Computed values

| compound | space group | method | result |
|---|---|---|---|
| ordered Ta<sub>0.5</sub>Nb<sub>0.5</sub>Sb | Pmm2 | PET-MAD-S 1.6 (machine-learned potential) | minimum optical phonon frequency ω<sub>min</sub> at the Γ point (imaginary modes negative) 42.61 cm-1 |
| CsNaLiSb | P2<sub>1</sub>/m | r2SCAN+rVV10 | heat of formation -0.62 eV atom⁻¹ |
| Ir<sub>2</sub>Pt<sub>2</sub>Cu<sub>3</sub> | C2/m | r²SCAN | heat of formation 0.02 eV atom⁻¹ |
| Sr<sub>3</sub>Lu<sub>2</sub>O<sub>5</sub>Te | P4/mmm | SevenNet-l3i5 (machine-learned potential) | minimum optical phonon frequency ω<sub>min</sub> at the Γ point (imaginary modes negative) -82.07 cm-1 |